[DFT (r2SCAN)] Al₈Fe₃ (C2/c): mean atomic volume = 14 Å³ per atom
[r2SCAN+U] Mn₄Y₂Ba₂O₁₁ (Cmmm): mean atomic volume = 12 Å³ per atom
[SCAN0] Mg₄SSe₂Te (I-42m): mean atomic volume = 26 Å³ per atom
[hybrid DFT (HSE06)] GaCu₃Mg₄ (P4/mmm): mean atomic volume = 17 Å³ per atom
[DFT (r2SCAN)] Sc₂SeS (R3m): mean atomic volume = 19 Å³ per atom
[PBEsol+D3(BJ)-ATM] Mg₂Rb₂H₄ClF (I4/mmm): mean atomic volume = 15 Å³ per atom
[r2SCAN+rVV10] Y2PtSe4 (P21/m): mean atomic volume = 23 Å³ per atom
[rev-vdW-DF2] PdSiSe₃ (C2/m), under uniaxial strain of +2% in the [100] direction: mean atomic volume = 24 Å³ per atom
[N12] Zn₅Sc₆Si (Cmmm): mean atomic volume = 18 Å³ per atom
[DFT (r2SCAN)] BaGeSe2 (Pbcm): mean atomic volume = 32 Å³ per atom
[rVV10] Al₃PAs₂ (Immm): mean atomic volume = 18 Å³ per atom
[DFT (r2SCAN)] BaAg2ZnF6 (P21/c): mean atomic volume = 15 Å³ per atom
[PBE+U] Cs2CaV2O7 (I4/mmm): mean atomic volume = 15 Å³ per atom
[DFT (r2SCAN)] WYN₃ (P2₁/m): mean atomic volume = 16 Å³ per atom
[DFT (r2SCAN)] BaAcNpO6 (P-31c): mean atomic volume = 19 Å³ per atom
[PET-OMAD-S (machine-learned potential)] Ti₂ScB₄ (Immm): mean atomic volume = 10 Å³ per atom